Calculated properties

* LiScO2 (I41/amd), interstitial H, in the growth that favours it most: r2SCAN with HSE06 band edges defect formation energy with EF halfway between the VBM and CBM 1.18 eV
* tetragonal BaYIn2 (#123), La replacing Ba, 1 in every 8 substituted: PET-OMat-S (machine-learned potential) substitutional energy 0.03 eV
* Cr4Ru, (100) slab, approximately 10 Å thick, {210} in cubic notation, with tungsten replacing the outermost chromium: DFT-PBEsol work function Φ 4.38 eV
* Ba2HfZrO6 (Fm-3m): DFT-r2SCAN average Bader volume per Ba atom 22.4 Å³, average Bader volume per Hf atom 9.8 Å³, average Bader volume per Zr atom 9.9 Å³, average Bader volume per O atom 13.8 Å³
* tetragonal Sr2Pd4Ge3Si (#115): DFT-r2SCAN maximum ρλ over the transport axes 36.7 ×10⁻¹⁶ Ω m²
* hexagonal LiIO3, at a pressure of 10 GPa: DFT-PBEsol calculated E_gap 2.92 eV [experiment: LiIO3 (P63) at ambient pressure: band gap 4.37 eV (298 K)]
* stannite-type CuZn2GaS4: DFT-r2SCAN average net Bader charge per Cu atom 0.53 e, average net Bader charge per Zn atom 0.96 e, average net Bader charge per Ga atom 1.31 e, average net Bader charge per S atom -0.94 e
* orthorhombic BiSbS3 (#62), S diffusing interstitially, path: the easiest: HSE06 on a learned potential's paths migration barrier 0.71 eV
* rhombohedral Na2SrGeCl6 (#146), at the lattice parameters of Ag2SrGeCl6: DFT-r2SCAN static dielectric constant ε0 12.6
* trigonal AgSbTeO6 (#163), mobile holes (h⁺): r2SCAN + SOC (remark: The undoped crystal's own electrons and holes change the coefficient by 10 μV/K or more up to 10¹⁸ per cm³ at 600 K and up to 10²⁰ at 900 K, and the second set's often at heavier doping and lower temperature too. Those values, of which some even have their sign reversed, hang on the gap, and on giving electrons and holes the same relaxation time. r2SCAN usually makes a gap too narrow. HSE06 gives these bands a gap of 1.85 eV) S (600 K, doping 1e+18 cm⁻³) 280 μV K⁻¹, S (600 K, doping 1e+19 cm⁻³) 605 μV K⁻¹, S (600 K, doping 1e+20 cm⁻³) 416 μV K⁻¹, S (600 K, doping 1e+21 cm⁻³) 215 μV K⁻¹
* monoclinic VAsO2Br (#11): r2SCAN+U CBM effective mass 1.60 mₑ
* GdTixAl1−xO3 (x = 0.625) (#62), random solid solution: r2SCAN+U mean magnitude of ms(Gd) inside atomic spheres 6.84 μB, mean magnitude of ms(Ti) inside atomic spheres 0.65 μB
* tetragonal Pb2ZrTiO6 (#99): DFT-r2SCAN Vzz(Pb) -5.71 ×10²¹ V/m², (Vxx − Vyy)/Vzz at the Pb site 0.59, Vzz(Zr) 1.38 ×10²¹ V/m², (Vxx − Vyy)/Vzz at the Zr site 0.00, Zr quadrupolar coupling constant CQ (absolute value) 5.89 MHz, highest Zr NQR frequency 1.77 MHz
* orthorhombic MgZnSe2 (#33): r2SCAN+rVV10 CBM effective mass 0.19 mₑ
* monoclinic C3H7N3O5 (#15): r2SCAN+rVV10 N 2p PDOS per atom integrated over occupied states 4.0, band center ε_2p − E_VBM of occupied N states -5.53 eV
* orthorhombic LaFeC (#69): r2SCAN+rVV10 magnetic moment 0.00 μB/atom
* rhombohedral Bi6MoO12 (#148): DFT-r2SCAN high-frequency dielectric constant 6.58, ionic part of the relative permittivity 70.8, refractive index (RI) 2.57, refractive index anisotropy (Δn) 0.029, R (below Eg) 0.193, electronic polarizability 45.4 Å³ per formula unit
* BaSr2MgCl8 (P2/m): r2SCAN+rVV10 average Bader volume per Ba atom 27.6 Å³, average Bader volume per Sr atom 19.1 Å³, average Bader volume per Mg atom 5.7 Å³, average Bader volume per Cl atom 35.0 Å³
* tetragonal BaTe2 (#140), interstitial H atom: DFT-HSE06 (remark: further charges may be stable) charge-state transition level (+/−) referenced to the VBM 0.35 eV, charge-state transition level (+/−) under the CBM 0.77 eV
* orthorhombic Hg3PbS2Se2 (#35): DFT-HSE06 calculated E_gap 1.07 eV
* trigonal Rb2NbF6 (#164): r2SCAN shifted to the HSE06 gap calculated absorption onset energy minus bandgap 0.04 eV, absorption threshold for vertical transitions at α = 10 μm⁻¹ 7.88 eV, α_dir(589 nm) 0.00 per μm, limiting efficiency of a 0.5-micrometre-thick solar cell based on the direct absorption spectrum 1.9 %
* LaZnIn4 (P21/m): DFT-r2SCAN elastic stiffness C44 4.0 GPa, elastic stiffness C55 17.6 GPa, elastic stiffness C66 27.8 GPa, elastic stiffness C15 -0.6 GPa, elastic stiffness C25 -0.1 GPa, elastic stiffness C35 -0.4 GPa
* InxAl1−xP (x = 0.5)/Ge interface on a (110) Ge substrate: HSE06 + SOC valence band offset ΔEv (positive if lower in the second layer) -1.332 eV, calculated Eg(first layer) 2.166 eV, calculated Eg(second layer) 0.716 eV
* cubic Pd4InSn12 (#204), Mössbauer hyperfine parameters of 119Sn: DFT-r2SCAN Sn Mössbauer shift δ (w.r.t. CaSnO3 or SnO2) 2.37 mm/s, ΔEQ(Sn) 0.88 mm/s, Vzz(Sn) -10.4 ×10²¹ V/m², (Vxx − Vyy)/Vzz at the Sn site 0.37
* monoclinic Cu2In2SiS6 (#9): DFT-r2SCAN (remark: signs depend on the cell's orientation) piezoelectric charge coefficient d11 -2.6 pC/N, piezoelectric charge coefficient d12 -1.6 pC/N, piezoelectric charge coefficient d13 0.7 pC/N, piezoelectric charge coefficient d15 0.8 pC/N, piezoelectric charge coefficient d24 8.0 pC/N, piezoelectric charge coefficient d26 -7.6 pC/N
* high-temperature monoclinic BiPO4: DFT-r2SCAN energy above the hull (EAH) 0.0 meV atom⁻¹, cohesive energy 4.93 eV atom⁻¹, theoretical density 6.19 g/cm^3, formation enthalpy with spin-orbit coupling -1.998 eV atom⁻¹ [experiment: density 6.323 g/cm³; BiPO4 (monoclinic, P21/c): formation enthalpy -1173 kJ/mol]
* tetragonal KGaSnS4 (#82), (001) plane strained biaxially by +1.5%: DFT-HSE06 calculated lowest direct bandgap 3.434 eV [experiment: unstrained KGaSnS4 (cubic, Pa-3): band gap 2.1 eV]
* orthorhombic BaYAgS2Se (#63): DFT-r2SCAN minimum optical phonon frequency ω_min at the Γ point (imaginary modes negative) 35.46 cm⁻¹
* BaIrP (P213), dilute Mn solute: DFT-r2SCAN (remark: it replaces Ir) solution energy E_sol at solute saturation 1.19 eV, solute relaxation volume 4.6 Å³ per solute atom, magnetic moment m of the solute 3.6 μB
* Cr3Co2Ga2 (R3m): DFT-r2SCAN chromium 3d density of states at the Fermi energy per eV per chromium atom 0.42, cobalt 3d density of states at the Fermi energy per eV per cobalt atom 0.47, gallium 4s density of states at the Fermi energy per eV per gallium atom 0.033, gallium 4p density of states at the Fermi energy per eV per gallium atom 0.10
* half-Heusler TiNiSn (F-43m), at 300 K: DFT-r2SCAN median mean free path Λ of thermal energy carriers 100 nm, median phonon group velocity (heat-carrying modes) 3.0 km/s, thermal-conductivity-weighted median phonon lifetime 30 ps
* rhombohedral UHIBr (#160): r2SCAN+rVV10 electron DOS effective mass 1.9 mₑ, effective density of states at the conduction band edge at 300 K 6.6e+19 cm^-3, spacing of the two lowest conduction bands in the spin channel of the CBM 0.09 eV, hole effective mass 20 mₑ, mh* (DOS) 14 mₑ, VB effective density of states at 300 K 1.4e+21 cm^-3